Computed values

crystal	functional	result
Fm-3m Pt(100) on Cmc21 Bi2GeO5(100), fit 2	r2SCAN+rVV10	shortest film–substrate distance 2.06 Å; interface dipole barrier 0.556 eV
Fd-3m ZrW2(110) on Pnma GdAlO3(001)	r2SCAN+rVV10	shortest film–substrate distance 2.14 Å; interface dipole barrier 0.732 eV
P-6m2 LiPd(0001) on R3m Sb2TeSe2(0001)	r2SCAN+rVV10	shortest film–substrate distance 2.69 Å
bcc W (110) on cubic MgSe (100)	r2SCAN+rVV10	shortest film–substrate distance 2.69 Å; interface dipole barrier 1.97 eV
hexagonal SrAg5 (0001) on rhombohedral Sb2Te3 (0001)	r2SCAN+rVV10	shortest film–substrate distance 2.71 Å; interface dipole barrier -0.50 eV
fcc Ag (110) on perovskite PrScO3 (100), coincidence cell 2	r2SCAN+rVV10	shortest film–substrate distance 2.23 Å; interface dipole barrier 0.503 eV
monoclinic TaAs2 (10-1) on cubic PbSe (100)	r2SCAN+rVV10	shortest film–substrate distance 2.99 Å; interface dipole barrier 0.36 eV
hexagonal Tb (10-11) on rock-salt NaH (100)	r2SCAN+rVV10	shortest film–substrate distance 2.20 Å; interface dipole barrier 2.28 eV
TaN (11-20) (P-62m) on cubic TiC (100)	r2SCAN+rVV10	shortest film–substrate distance 1.42 Å
cubic TmMg (100) on cubic MgAl2O4 (100)	r2SCAN+rVV10	shortest film–substrate distance 2.09 Å
fcc Al (111) on zinc-blende AlSb (110)	r2SCAN+rVV10	shortest film–substrate distance 2.61 Å; interface dipole barrier -0.266 eV
cubic LaRu2 (111) on trigonal AlPO4 (0001)	r2SCAN+rVV10	shortest film–substrate distance 2.33 Å; interface dipole barrier -1.45 eV
cubic C (100) on tetragonal AgGaS2 (101), coincidence cell 2	r2SCAN+rVV10	shortest film–substrate distance 1.82 Å
tetragonal InGaP2 (100) [zincblende (110)] on cubic Si (100)	r2SCAN+rVV10	shortest film–substrate distance 2.21 Å
Fm-3m NdSe(100) on Fm-3m Rb2O(100)	r2SCAN+rVV10	shortest film–substrate distance 3.48 Å; interface dipole barrier 1.00 eV
hexagonal V2AlC (0001) on tetragonal TeO2 (101)	r2SCAN+rVV10	shortest film–substrate distance 1.92 Å; interface dipole barrier 0.63 eV